Calculated properties

tetragonal Cs$_{3}$Ag$_{2}$Cl (space group P4/mmm, tetragonal) was studied in HSE06 hybrid DFT, where its lowest optical phonon frequency at Γ (imaginary shown as negative) equals 21.73 1/cm.

Within PET-OMat-S (machine-learned potential), tetragonal RhIn$_{2}$ (space group P4/mmm, tetragonal) is found to have a lowest optical phonon frequency at Γ (imaginary shown as negative) of 70.99 1/cm.